Computed values

r2SCAN+rVV10 run on KUBr6 (space group C2/m) finished: energy above the convex hull = 0.0 meV atom⁻¹, cohesive energy (E_coh) = 3.56 eV atom⁻¹, mass density = 4.34 g/cm³, formation energy E_f calculated with spin–orbit coupling (SOC) = -1.596 eV atom⁻¹
r2SCAN meta-GGA run on SmNpN2Te (space group P21/m) (remark: 4f levels left out) finished: energy above the convex hull = 0.0 meV atom⁻¹, mass density = 8.49 g/cm³, M_tot (excl. 4f) = 2 μB per formula unit